DFT results

Sr2Pd4BiAs3 [No. 115] by HSE → calculated band gap with spin-orbit coupling 0.00 eV
YRuSn2 [No. 63] by r²SCAN → mean Bader charge (Y) 1.66 e, mean Bader charge (Ru) -1.18 e, mean Bader charge (Sn) -0.24 e
CoIr2NiSi2 [I-4] by PET-OMat-S (machine-learned potential) → bulk modulus 202 GPa
Mg3Se2S [P-3m1] by r²SCAN → bulk modulus 70 GPa
Sc2Se2Te [No. 71], +0.5% biaxial strain in the (100) plane by HSE12 → calculated band gap 1.7 eV
glassy HfO2–Al2O3–ZrO2–SiO2 (52.6 mol% HfO2, 14.3 mol% Al2O3, 19.4 mol% ZrO2, 13.7 mol% SiO2) by r²SCAN with HSE06's shift (remark: a learned potential made the glass) → calculated Tauc gap 5.467 eV, refractive index at 633 nm 1.981
Au2Cu8Si [No. 12] by GGA-PBEsol → lowest optical phonon at the zone centre (negative if imaginary) 71.86 cm⁻¹
uranium digermanide [No. 65], +3% biaxial strain in the (100) plane by LDA → net moment 0.5 μB/atom; vs lab value: unstrained UGe2 (Cmmm): saturation moment per atom = 0.5 μB
C2H6KN4O4P [Fdd2], (110) surface, ending in H over O, N, C (out of CH2), 2 H (out of CH2), H, ON, OH2, 2 N and O by r²SCAN+rVV10 → filled surface states above valence top 0.33 eV, empty surface states below conduction bottom 0.20 eV, tensile surface stress averaged over directions 0.2 N/m
FeSbSe [P21/c], As on Se's site, in the growth that favours it most by r²SCAN with HSE06 band edges (remark: Its formation energy is below zero at every Fermi level, so either the crystal takes up this defect in bulk, or a competing phase that would limit it isn't listed) → formation energy with Fermi level in mid gap -0.22 eV
Zr4PdPt [Cmmm] by r²SCAN → electrons per atom (filled shells, Zr 4d) 3.0, band centre from the Fermi level (filled shells, Zr 4d) -1.86 eV, electrons per atom (filled shells, Pd 4d) 9.2, band centre from the Fermi level (filled shells, Pd 4d) -3.76 eV, electrons per atom (filled shells, Pt 5d) 8.9, band centre from the Fermi level (filled shells, Pt 5d) -4.11 eV
V2Ga3Al4 [C2/m] by r²SCAN → calculated band gap 0.0 eV
RbAgPaSe3 [No. 63] by r²SCAN+rVV10 → energy of formation -1.3 eV/atom
Fe4Ge [P-1] by r²SCAN+SOC → magnetic anisotropy constant 0.65 MJ/m³, magnetic anisotropy energy 0.062 meV per magnetic atom, magnetic anisotropy field 0.82 T, magnetic hardness parameter 0.46, bound on the energy product 766 kJ/m³, spin magnetisation 1.99 T
PbHfCl6 [No. 163] by r²SCAN+rVV10 → field gradient Vzz (Cl) -6.17 ×10²¹ V/m², field gradient's asymmetry (Cl) 0.63, quadrupole coupling size (Cl) 12.2 MHz, highest NQR line (Cl) 6.48 MHz
Cs4SSe [R-3m] by GGA-PBEsol (remark: doubtful: it relaxed to a cell whose proportions differ from the given one's by over 8%) → shear modulus (Hill average) 5.71 GPa, Young's modulus (Hill average) 15.18 GPa, Poisson's ratio (Hill average) 0.328, longitudinal speed of sound in a polycrystal 2.386 km/s, transverse speed of sound in a polycrystal 1.206 km/s, elastic Debye temperature 113.0 K
Ag2Mo3Te3O16 [C2], holes by r²SCAN+SOC (remark: The holes are so heavy that they may hop rather than move in bands, which the calculation assumes) → Seebeck coefficient at 900 K (doping 1e+18 per cm³) 778 μV/K, Seebeck coefficient at 900 K (doping 1e+19 per cm³) 580 μV/K, Seebeck coefficient at 900 K (doping 1e+20 per cm³) 381 μV/K, Seebeck coefficient at 900 K (doping 1e+21 per cm³) 181 μV/K
Ca2Al7 [No. 166] by r²SCAN → plasma frequency 4.37 eV, rms Fermi velocity 6.13 ×10⁵ m/s, resistivity times mean free path 16.9 ×10⁻¹⁶ Ω m², lowest plasma frequency 3.94 eV, highest plasma frequency 4.57 eV, resistivity times mean free path along best axis 15.8 ×10⁻¹⁶ Ω m²
AuTaTe5(021) [No. 63], Te termination above Au and Te and, on the other side, Te termination above Te by r²SCAN+rVV10 → mean surface energy 0.39 J/m², mean tensile surface stress averaged over directions 0.2 N/m
MgCu2GeTeSe3 [Cm] by HSE → energy of mixing from MgCu2GeSe4 and MgCu2GeTe4 in the I-42m structure 10.51 meV/atom
YCo3Ga2 [No. 191] by r²SCAN → nearest neighbours (Co–Co) 2.40 Å, nearest neighbours (Co–Ga) 2.46 Å, nearest neighbours (Y–Co) 2.82 Å
CsHfCl5 [Immm] by r²SCAN+rVV10 → energy above hull 77 meV/atom, cohesive energy 4.25 eV/atom, density 3.84 g/cm³, formation energy with spin-orbit coupling -2.250 eV/atom
Mg13Ag2 [No. 2] by r²SCAN → elastic constant (C45) 3.5 GPa, elastic constant (C46) 6.0 GPa, elastic constant (C56) -0.2 GPa
LaRh3Si2 [P6/mmm] by r²SCAN → energy of formation -1.1 eV/atom
FeAu2 [No. 12] by r²SCAN → nearest neighbours (Fe–Fe) 2.47 Å, nearest neighbours (Fe–Au) 2.70 Å
SrAu4In4 [No. 137] by r²SCAN → absorption of a small sphere in water (400 to 700 nm) 16 μm²/μm³, absorption of a small sphere in water (700 to 1350 nm) 3.6 μm²/μm³
C7H4BrN [No. 14] by r²SCAN+rVV10 → distance to the next valence band 0.00 eV
CoIn2TeO8 [No. 65], at 600 K by r²SCAN+U → lattice thermal conductivity (a) 5.5 W/(m K), lattice thermal conductivity (b) 3.8 W/(m K), lattice thermal conductivity (c) 5.0 W/(m K)
hexagonal close-packed aluminum, +1.8% shear strain between [0001] and [11-20] by LAK (remark: doubtful: the k-mesh, or the interpolation on it, may be too coarse) → energy relative to the unstrained cell 0.737 meV/atom, shear stress 0.658 GPa
monoclinic zirconia [No. 14], C-Ta pair (C_{O}–Ta_{Zr}) by r²SCAN (remark: at or just beyond a band edge in HSE06) → transition level above valence band (-1/-2) 4.47 eV
Cs2KSb [P63/mmc] by r²SCAN+rVV10 → mean electron mass 0.22 m_e
Fe2HfGe [No. 225] by r²SCAN (remark: without LO-TO splitting) → top optical phonon 280 cm-1